rhombohedral PdPt₄Se₈ in No. 166 by r2SCAN → mean imaginary part of the interband dielectric function from 800 to 2500 nm 20
Sr2PtSb2 in C2/m by r²SCAN+rVV10 → mean imaginary part of the interband dielectric function from 800 to 2500 nm 13
tetragonal Nb₂Ir₂Au in No. 127 by r2SCAN → mean imaginary part of the interband dielectric function from 800 to 2500 nm 37
orthorhombic LaCuP₂ in No. 42 by r2SCAN → mean imaginary part of the interband dielectric function from 800 to 2500 nm 8.7
tetragonal Ba₂MgZn₄Sn₃ in No. 115 by r2SCAN → mean imaginary part of the interband dielectric function from 800 to 2500 nm 21
tetragonal Hf₈Al in No. 139 by r2SCAN → mean imaginary part of the interband dielectric function from 800 to 2500 nm 56
monoclinic AuZn in No. 10 by r2SCAN → mean imaginary part of the interband dielectric function from 800 to 2500 nm 12
rhombohedral Hf₂InP in No. 160 by r2SCAN → mean imaginary part of the interband dielectric function from 800 to 2500 nm 26